{"formula": "BaBiF7", "sg": "Pa-3", "xc": "r²SCAN", "upper limit of the phonon spectrum [cm⁻¹]": 546, "average phonon frequency [cm⁻¹]": 255, "Debye temperature from the mean lattice vibrational frequency [K]": 489, "maximum phonon gap width Δω_max [cm⁻¹]": 72, "ZPVE [meV atom⁻¹]": 47.4, "constant-volume specific heat (Cv, 298 K) [kJ/(kg K)]": 0.402}